Crystal & Symmetry & Case & Functional & Remark & Result & measured \\
\hline
alpha-Sm₂S₃ & - & spin-unpolarized & HSE06 & 4f levels left out & calculated least direct gap 1.49 eV & Sm2S3 (orthorhombic, Pnma): band gap 1.71 eV \\
RuCaO₃ & P6₃22, No. 182 & - & r2SCAN & - & formation energy -2.01 eV per atom & - \\
Mg2RhIr & Fm-3m & - & r2SCAN & metallic, and in good metals electrons carry most of the heat & bulk over shear modulus 1.99; longitudinal sound speed 4.97 km/s; transverse sound speed 2.72 km/s; mean sound speed 3.04 km/s; Debye temperature 369 K; minimum lattice thermal conductivity 0.96 W/(m K) & - \\
Ba2Ta2S7 & C2/m & - & HSE06 & - & calculated least direct gap 2.87 eV; calculated band gap with spin-orbit coupling 2.73 eV; calculated least direct gap with spin-orbit coupling 2.83 eV & - \\